Computed values

Q: What does r2SCAN give for MoLuO4 (#2)?
A: The E_f is -2.8 eV per atom.